Simulation summary

1. CsTa(PO₄)₂ (C2/m, No. 12), (0 0 1)-oriented surface, top layer a half-occupied layer of Cs, then O: r2SCAN outer atoms move out from slab middle (Cs) -0.33 Å
2. TlTbSe2 (R-3m), at 300 K: r2SCAN+rVV10 lattice thermal conductivity (a) 1.7 W/(m K), lattice thermal conductivity (b) 1.7 W/(m K), lattice thermal conductivity (c) 1.3 W/(m K)
3. Ag₂Ni(BO₃)₂ (C2/m, No. 12): r2SCAN+U shifted to the HSE06 gap refractive index at 589 nm (at 5° from a) 2.78, refractive index at 589 nm (along b) 3.35, refractive index at 589 nm (nearly perpendicular to the ab plane) 1.86
4. Bi2WO6 (Pca21): r2SCAN (remark: signs depend on the cell's orientation) ions' part of the Pockels coefficient (r13) -8.86 pm/V, ions' part of the Pockels coefficient (r51) -8.38 pm/V, ions' part of the Pockels coefficient (r33) -7.74 pm/V, ions' part of the Pockels coefficient (r42) -4.77 pm/V, ions' part of the Pockels coefficient (r23) -4.15 pm/V
5. Sc₁₁Ru₄ (Fm3̄m, No. 225): r2SCAN shear modulus 24 GPa, Young's modulus 66 GPa
6. α-cobalt metavanadate (C2/m, No. 12), (0 1 0)-oriented surface, top layer a half-occupied layer of CoV₂O₆, then CoV₂O₆, from the bulk band edges: r2SCAN+U surface ionization energy 7.48 eV
7. orthorhombic InGaN₂ (100) [wurtzite (11-20)]/tetragonal BaTiO₃ (110) interface, fit 2: r2SCAN+rVV10 with HSE06 band edges valence offset (film less substrate) 1.61 eV, conduction offset (film less substrate) -0.0790 eV
8. CsNiPO₄·6H₂O (F4̄3m, No. 216): r2SCAN+U (remark: elastically unstable) density 2.63 g/cm³
9. AgMg₅O₆ (C2/m, No. 12): r2SCAN elastic constant (C44) 89.5 GPa, elastic constant (C55) 95.6 GPa, elastic constant (C66) 102 GPa, elastic constant (C15) 31.1 GPa, elastic constant (C25) -7.0 GPa, elastic constant (C35) 20.1 GPa
10. K3AmSb2O6 (P-3m1): HSE06 computed band gap 2.78 eV
11. ZrSe3 (P21/m), electrons: HSE06 + SOC highest power factor over relaxation time (300 K) 22 ×10¹⁰ W/(m K² s), highest power factor over relaxation time (600 K) 56 ×10¹⁰ W/(m K² s), highest power factor over relaxation time (900 K) 110 ×10¹⁰ W/(m K² s)
12. Zn₃BeS₄ (R3m, No. 160): HSE06 computed band gap 3.83 eV
13. KLiNpBr₅ (C2/c, No. 15): r2SCAN+U other spins edge below the valence band top 1.49 eV, other spins edge above the conduction band bottom 0.83 eV
14. Li₃SrNbN₃ (R3̄, No. 148): r2SCAN nearest neighbours (Nb–N) 1.92 Å, nearest neighbours (Li–N) 2.01 Å, nearest neighbours (Sr–N) 2.70 Å
15. ZnAlBS₄ (I4̄, No. 82): r2SCAN bulk over shear modulus 1.89, longitudinal sound speed 6.32 km/s, transverse sound speed 3.52 km/s, mean sound speed 3.92 km/s, Debye temperature 440 K, minimum lattice thermal conductivity 1.1 W/(m K)
16. Nb5Si4 (P41212): r2SCAN resistivity times mean free path along worst axis 29.4 ×10⁻¹⁶ Ω m²